A dilute As solute in BaNi2Ge2 (space group Pnma) was studied in r²SCAN (remark: it replaces Ge), where its solution energy E_sol at solute saturation equals 0.31 eV and its volume change of the host lattice equals -0.6 Å³ per solute atom.